We ran HSE06 with spin–orbit coupling on negative charge carriers (e⁻) in Y2ScAlO6 [P2_1/c, monoclinic] and found that its thermopower at 300 K for a doping level of 1e+18 cm⁻³ is -532 μV/K, its thermopower at 300 K for a doping level of 1e+19 cm⁻³ is -336 μV/K, its thermopower at 300 K for a doping level of 1e+20 cm⁻³ is -155 μV/K and its thermopower at 300 K for a doping level of 1e+21 cm⁻³ is -41 μV/K.
We ran r²SCAN with spin–orbit coupling on holes in CsHSi2O5 [Pnma, orthorhombic] (remark: The holes are so heavy that they may hop rather than move in bands, which the calculation assumes) and found that its thermopower at 300 K for a doping level of 1e+18 cm⁻³ is 742 μV/K, its thermopower at 300 K for a doping level of 1e+19 cm⁻³ is 544 μV/K, its thermopower at 300 K for a doping level of 1e+20 cm⁻³ is 346 μV/K and its thermopower at 300 K for a doping level of 1e+21 cm⁻³ is 148 μV/K.
When holes in CaBi2O6 [P-31m, trigonal] is calculated with r²SCAN with spin–orbit coupling (remark: The holes are so heavy that they may hop rather than move in bands, which the calculation assumes), the thermopower at 300 K for a doping level of 1e+18 cm⁻³ is 777 μV/K, the thermopower at 300 K for a doping level of 1e+19 cm⁻³ is 579 μV/K, the thermopower at 300 K for a doping level of 1e+20 cm⁻³ is 382 μV/K and the thermopower at 300 K for a doping level of 1e+21 cm⁻³ is 194 μV/K.
When electrons in K2Mg(CO3)2 [R-3m] is calculated with HSE06 with spin–orbit coupling, the thermopower at 300 K for a doping level of 1e+18 cm⁻³ is -499 μV/K, the thermopower at 300 K for a doping level of 1e+19 cm⁻³ is -303 μV/K, the thermopower at 300 K for a doping level of 1e+20 cm⁻³ is -127 μV/K and the thermopower at 300 K for a doping level of 1e+21 cm⁻³ is -33 μV/K.
When holes in full-Heusler Fe2TiSi is calculated with r²SCAN with spin–orbit coupling (remark: The undoped crystal's own electrons and holes change the coefficient by 10 μV/K or more up to 10¹⁸ per cm³ at 600 K and up to 10¹⁹ at 900 K, and the second set's often at heavier doping and lower temperature too. Those values hang on the gap, and on giving electrons and holes the same relaxation time), the thermopower at 300 K for a doping level of 1e+18 cm⁻³ is 511 μV/K, the thermopower at 300 K for a doping level of 1e+19 cm⁻³ is 317 μV/K, the thermopower at 300 K for a doping level of 1e+20 cm⁻³ is 144 μV/K and the thermopower at 300 K for a doping level of 1e+21 cm⁻³ is 48 μV/K.
We ran r²SCAN with spin–orbit coupling on electrons in Cu2ZnSnSe2S2 [Fmm2] (remark: The undoped crystal's own electrons and holes change the coefficient by 10 μV/K or more up to 10¹⁹ per cm³ at 600 K and up to 10¹⁹ at 900 K, and the second set's often at heavier doping and lower temperature too. Those values hang on the gap, and on giving electrons and holes the same relaxation time. r2SCAN usually makes a gap too narrow. HSE06 gives these bands a gap of 0.82 eV) and found that its thermopower at 300 K for a doping level of 1e+18 cm⁻³ is -171 μV/K, its thermopower at 300 K for a doping level of 1e+19 cm⁻³ is -69 μV/K and its thermopower at 300 K for a doping level of 1e+20 cm⁻³ is -60 μV/K.
When holes in SrMg5Bi4 [P-3m1, trigonal] is calculated with HSE06 with spin–orbit coupling, the thermopower at 300 K for a doping level of 1e+19 cm⁻³ is 36 μV/K and the thermopower at 300 K for a doping level of 1e+20 cm⁻³ is 69 μV/K.
When holes in BaTeS2 [Imm2, orthorhombic] is calculated with HSE06 with spin–orbit coupling, the thermopower at 300 K for a doping level of 1e+18 cm⁻³ is 443 μV/K, the thermopower at 300 K for a doping level of 1e+19 cm⁻³ is 250 μV/K, the thermopower at 300 K for a doping level of 1e+20 cm⁻³ is 95 μV/K and the thermopower at 300 K for a doping level of 1e+21 cm⁻³ is 33 μV/K.
We ran r²SCAN with spin–orbit coupling on holes in NaBrO3 [P213] (remark: The holes are so heavy that they may hop rather than move in bands, which the calculation assumes) and found that its thermopower at 300 K for a doping level of 1e+18 cm⁻³ is 817 μV/K, its thermopower at 300 K for a doping level of 1e+19 cm⁻³ is 619 μV/K, its thermopower at 300 K for a doping level of 1e+20 cm⁻³ is 420 μV/K and its thermopower at 300 K for a doping level of 1e+21 cm⁻³ is 218 μV/K.
When negative charge carriers (e⁻) in C14H24Ag2F4O4S4 [P-1, triclinic] is calculated with r²SCAN with spin–orbit coupling (remark: The electrons are so heavy that they may hop rather than move in bands, which the calculation assumes), the thermopower at 300 K for a doping level of 1e+18 cm⁻³ is -690 μV/K, the thermopower at 300 K for a doping level of 1e+19 cm⁻³ is -491 μV/K, the thermopower at 300 K for a doping level of 1e+20 cm⁻³ is -293 μV/K and the thermopower at 300 K for a doping level of 1e+21 cm⁻³ is -89 μV/K.
When negative charge carriers (e⁻) in SrSiP2 [I-42d, tetragonal] is calculated with HSE06 with spin–orbit coupling, the thermopower at 300 K for a doping level of 1e+18 cm⁻³ is -544 μV/K, the thermopower at 300 K for a doping level of 1e+19 cm⁻³ is -358 μV/K, the thermopower at 300 K for a doping level of 1e+20 cm⁻³ is -210 μV/K and the thermopower at 300 K for a doping level of 1e+21 cm⁻³ is -82 μV/K.
We ran HSE06 with spin–orbit coupling on electrons in BiSiF7 [P21] (remark: The electrons are so heavy that they may hop rather than move in bands, which the calculation assumes) and found that its thermopower at 300 K for a doping level of 1e+18 cm⁻³ is -714 μV/K, its thermopower at 300 K for a doping level of 1e+19 cm⁻³ is -516 μV/K, its thermopower at 300 K for a doping level of 1e+20 cm⁻³ is -319 μV/K and its thermopower at 300 K for a doping level of 1e+21 cm⁻³ is -133 μV/K.
When electrons in SrCa3Hf4O12 [Pm] is calculated with r²SCAN with spin–orbit coupling, the thermopower at 300 K for a doping level of 1e+18 cm⁻³ is -489 μV/K, the thermopower at 300 K for a doping level of 1e+19 cm⁻³ is -296 μV/K, the thermopower at 300 K for a doping level of 1e+20 cm⁻³ is -136 μV/K and the thermopower at 300 K for a doping level of 1e+21 cm⁻³ is -55 μV/K.
We ran r²SCAN with spin–orbit coupling on holes in Fe3C-type Pt3Si (remark: The undoped crystal's own electrons and holes change the coefficient by 10 μV/K or more up to 10²¹ per cm³ at 300 K, up to 10²¹ at 600 K and up to 10²¹ at 900 K, and the second set's often at heavier doping and lower temperature too. Those values hang on the overlap, and on giving electrons and holes the same relaxation time) and found that its thermopower at 300 K for a doping level of 1e+18 cm⁻³ is 4 μV/K, its thermopower at 300 K for a doping level of 1e+19 cm⁻³ is 4 μV/K, its thermopower at 300 K for a doping level of 1e+20 cm⁻³ is 5 μV/K and its thermopower at 300 K for a doping level of 1e+21 cm⁻³ is 16 μV/K.
We ran HSE06 with spin–orbit coupling on negative charge carriers (e⁻) in ordered Sb2Se1.5S1.5 [P2_1/m, monoclinic] and found that its thermopower at 300 K for a doping level of 1e+18 cm⁻³ is -487 μV/K, its thermopower at 300 K for a doping level of 1e+19 cm⁻³ is -290 μV/K, its thermopower at 300 K for a doping level of 1e+20 cm⁻³ is -103 μV/K and its thermopower at 300 K for a doping level of 1e+21 cm⁻³ is -23 μV/K.
We ran r²SCAN with spin–orbit coupling on holes in Cs2AgSbCl6 double perovskite [Fm-3m, cubic] and found that its thermopower at 300 K for a doping level of 1e+18 cm⁻³ is 514 μV/K, its thermopower at 300 K for a doping level of 1e+19 cm⁻³ is 318 μV/K, its thermopower at 300 K for a doping level of 1e+20 cm⁻³ is 146 μV/K and its thermopower at 300 K for a doping level of 1e+21 cm⁻³ is 31 μV/K.
When negative charge carriers (e⁻) in Sc2SiO5 [I4_1/amd, tetragonal] is calculated with HSE06 with spin–orbit coupling, the thermopower at 300 K for a doping level of 1e+18 cm⁻³ is -458 μV/K, the thermopower at 300 K for a doping level of 1e+19 cm⁻³ is -263 μV/K, the thermopower at 300 K for a doping level of 1e+20 cm⁻³ is -99 μV/K and the thermopower at 300 K for a doping level of 1e+21 cm⁻³ is -24 μV/K.
When holes in Li2ZnCl4 [Fd-3m] is calculated with HSE06 with spin–orbit coupling, the thermopower at 300 K for a doping level of 1e+18 cm⁻³ is 714 μV/K, the thermopower at 300 K for a doping level of 1e+19 cm⁻³ is 516 μV/K, the thermopower at 300 K for a doping level of 1e+20 cm⁻³ is 320 μV/K and the thermopower at 300 K for a doping level of 1e+21 cm⁻³ is 139 μV/K.
We ran r²SCAN with spin–orbit coupling on negative charge carriers (e⁻) in PdSb2F12 [P-1, triclinic] (remark: The undoped crystal's own electrons and holes change the coefficient by 10 μV/K or more up to 10¹⁸ per cm³ at 600 K and up to 10¹⁹ at 900 K, and the second set's often at heavier doping and lower temperature too. Those values hang on the gap, and on giving electrons and holes the same relaxation time. r2SCAN usually makes a gap too narrow. HSE06 gives these bands a gap of 2.87 eV; The electrons are so heavy that they may hop rather than move in bands, which the calculation assumes) and found that its thermopower at 300 K for a doping level of 1e+18 cm⁻³ is -759 μV/K, its thermopower at 300 K for a doping level of 1e+19 cm⁻³ is -561 μV/K, its thermopower at 300 K for a doping level of 1e+20 cm⁻³ is -362 μV/K and its thermopower at 300 K for a doping level of 1e+21 cm⁻³ is -159 μV/K.
When negative charge carriers (e⁻) in BaGe7P12 [R-3, rhombohedral] is calculated with r²SCAN with spin–orbit coupling (remark: The undoped crystal's own electrons and holes change the coefficient by 10 μV/K or more up to 10¹⁸ per cm³ at 900 K, and the second set's often at heavier doping and lower temperature too. Those values hang on the gap, and on giving electrons and holes the same relaxation time. r2SCAN usually makes a gap too narrow. HSE06 gives these bands a gap of 1.62 eV), the thermopower at 300 K for a doping level of 1e+18 cm⁻³ is -657 μV/K, the thermopower at 300 K for a doping level of 1e+19 cm⁻³ is -459 μV/K, the thermopower at 300 K for a doping level of 1e+20 cm⁻³ is -262 μV/K and the thermopower at 300 K for a doping level of 1e+21 cm⁻³ is -76 μV/K.
We ran HSE06 with spin–orbit coupling on holes in ZnGeSe2 [P3m1, trigonal] and found that its thermopower at 300 K for a doping level of 1e+18 cm⁻³ is 521 μV/K, its thermopower at 300 K for a doping level of 1e+19 cm⁻³ is 323 μV/K, its thermopower at 300 K for a doping level of 1e+20 cm⁻³ is 140 μV/K and its thermopower at 300 K for a doping level of 1e+21 cm⁻³ is 44 μV/K.
We ran r²SCAN with spin–orbit coupling on holes in Ca2MgAl2Si3O12 [P1] (remark: The holes are so heavy that they may hop rather than move in bands, which the calculation assumes) and found that its thermopower at 300 K for a doping level of 1e+18 cm⁻³ is 811 μV/K, its thermopower at 300 K for a doping level of 1e+19 cm⁻³ is 612 μV/K, its thermopower at 300 K for a doping level of 1e+20 cm⁻³ is 414 μV/K and its thermopower at 300 K for a doping level of 1e+21 cm⁻³ is 213 μV/K.
We ran r²SCAN with spin–orbit coupling on negative charge carriers (e⁻) in SrBi2F8 [C2/m, monoclinic] and found that its thermopower at 300 K for a doping level of 1e+18 cm⁻³ is -728 μV/K, its thermopower at 300 K for a doping level of 1e+19 cm⁻³ is -530 μV/K, its thermopower at 300 K for a doping level of 1e+20 cm⁻³ is -332 μV/K and its thermopower at 300 K for a doping level of 1e+21 cm⁻³ is -140 μV/K.
When holes in Na2O2 [P-62m, hexagonal] is calculated with r²SCAN with spin–orbit coupling, the thermopower at 300 K for a doping level of 1e+18 cm⁻³ is 715 μV/K, the thermopower at 300 K for a doping level of 1e+19 cm⁻³ is 517 μV/K, the thermopower at 300 K for a doping level of 1e+20 cm⁻³ is 321 μV/K and the thermopower at 300 K for a doping level of 1e+21 cm⁻³ is 140 μV/K.
When holes in Ba3Ga2Sb4 [C2/m] is calculated with r²SCAN with spin–orbit coupling (remark: The undoped crystal's own electrons and holes change the coefficient by 10 μV/K or more up to 10²⁰ per cm³ at 300 K, up to 10²¹ at 600 K and up to 10²¹ at 900 K, and the second set's often at heavier doping and lower temperature too. Those values, of which some even have their sign reversed, hang on the overlap, and on giving electrons and holes the same relaxation time. r2SCAN can close a real gap. HSE06 gives these bands no gap), the thermopower at 300 K for a doping level of 1e+19 cm⁻³ is -6 μV/K, the thermopower at 300 K for a doping level of 1e+20 cm⁻³ is 0 μV/K and the thermopower at 300 K for a doping level of 1e+21 cm⁻³ is 38 μV/K.
We ran r²SCAN with spin–orbit coupling on holes in Ge2SiO6 [C2/c] and found that its thermopower at 300 K for a doping level of 1e+18 cm⁻³ is 764 μV/K, its thermopower at 300 K for a doping level of 1e+19 cm⁻³ is 565 μV/K, its thermopower at 300 K for a doping level of 1e+20 cm⁻³ is 367 μV/K and its thermopower at 300 K for a doping level of 1e+21 cm⁻³ is 172 μV/K.
When electrons in NH4Ga(NH3)F4 [C2/m] is calculated with r²SCAN with spin–orbit coupling, the thermopower at 300 K for a doping level of 1e+18 cm⁻³ is -407 μV/K, the thermopower at 300 K for a doping level of 1e+19 cm⁻³ is -216 μV/K and the thermopower at 300 K for a doping level of 1e+20 cm⁻³ is -70 μV/K.
We ran r²SCAN with spin–orbit coupling on negative charge carriers (e⁻) in alpha-Bi2O2(SeO3) and found that its thermopower at 300 K for a doping level of 1e+18 cm⁻³ is -567 μV/K, its thermopower at 300 K for a doping level of 1e+19 cm⁻³ is -369 μV/K, its thermopower at 300 K for a doping level of 1e+20 cm⁻³ is -180 μV/K and its thermopower at 300 K for a doping level of 1e+21 cm⁻³ is -41 μV/K.
We ran HSE06 with spin–orbit coupling on negative charge carriers (e⁻) in ordered AgInTe1.5S0.5 [C2, monoclinic] and found that its thermopower at 300 K for a doping level of 1e+18 cm⁻³ is -208 μV/K, its thermopower at 300 K for a doping level of 1e+19 cm⁻³ is -72 μV/K and its thermopower at 300 K for a doping level of 1e+20 cm⁻³ is -21 μV/K.
We ran r²SCAN with spin–orbit coupling on negative charge carriers (e⁻) in PdSe2O5 [C2/c, monoclinic] (remark: The undoped crystal's own electrons and holes change the coefficient by 10 μV/K or more up to 10¹⁸ per cm³ at 900 K, and the second set's often at heavier doping and lower temperature too. Those values hang on the gap, and on giving electrons and holes the same relaxation time. r2SCAN usually makes a gap too narrow. HSE06 gives these bands a gap of 2.84 eV) and found that its thermopower at 300 K for a doping level of 1e+18 cm⁻³ is -661 μV/K, its thermopower at 300 K for a doping level of 1e+19 cm⁻³ is -462 μV/K, its thermopower at 300 K for a doping level of 1e+20 cm⁻³ is -264 μV/K and its thermopower at 300 K for a doping level of 1e+21 cm⁻³ is -78 μV/K.
When holes in Hf3SnO8 [P2, monoclinic] is calculated with HSE06 with spin–orbit coupling, the thermopower at 300 K for a doping level of 1e+18 cm⁻³ is 746 μV/K, the thermopower at 300 K for a doping level of 1e+19 cm⁻³ is 548 μV/K, the thermopower at 300 K for a doping level of 1e+20 cm⁻³ is 352 μV/K and the thermopower at 300 K for a doping level of 1e+21 cm⁻³ is 172 μV/K.
We ran r²SCAN with spin–orbit coupling on holes in SrP2 [P2_1/c, monoclinic] (remark: The undoped crystal's own electrons and holes change the coefficient by 10 μV/K or more up to 10¹⁸ per cm³ at 900 K, and the second set's often at heavier doping and lower temperature too. Those values hang on the gap, and on giving electrons and holes the same relaxation time. r2SCAN usually makes a gap too narrow. HSE06 gives these bands a gap of 1.44 eV) and found that its thermopower at 300 K for a doping level of 1e+18 cm⁻³ is 530 μV/K, its thermopower at 300 K for a doping level of 1e+19 cm⁻³ is 332 μV/K, its thermopower at 300 K for a doping level of 1e+20 cm⁻³ is 147 μV/K and its thermopower at 300 K for a doping level of 1e+21 cm⁻³ is 45 μV/K.